Simulation summary

Q: What does revTPSS give for Pd2Cu (P-3m1)?
A: The total magnetic moment is 0.00 μB per formula unit.

Q: What does RPBE give for PbTaSe2 (P-6m2)?
A: The total magnetic moment is 0.00 μB per formula unit.

Q: What does r²SCAN give for NiCu2Zn (P4/mmm)?
A: The total magnetic moment is 0.00 μB per formula unit.

Q: What does r2SCAN+rVV10 give for La2TaRu3 (R-3m) (remark: the magnetic order is undecided)?
A: The total magnetic moment is 0.51 μB per formula unit.

Task: estimate the HSE result for BaMn2Sb2O (P4/mmm).
Answer: total magnetic moment 0.00 μB per formula unit

Task: estimate the r²SCAN result for Co4Pd8Ni3Pt (R3m) (remark: another spin order may be lower).
Answer: total magnetic moment 13.10 μB per formula unit

Task: estimate the r²SCAN result for La2CoPt3Si4 (P-4m2).
Answer: total magnetic moment 0.00 μB per formula unit

Q: What does r2SCAN+rVV10 give for Cs2LiNbS4 (P-1)?
A: The total magnetic moment is 0.00 μB per formula unit.